Computed values

crystal  symmetry  theory  magnetic moment [μB per formula unit]
Pd3Te2  R32  PBEsol  0.00